trigonal Zr3S4Te2 in P-3m1, No. 164, -1% (0001) biaxial strain / r²SCAN+rVV10 / lowest ω_opt(Γ) (< 0 if imaginary): 19.55 1/cm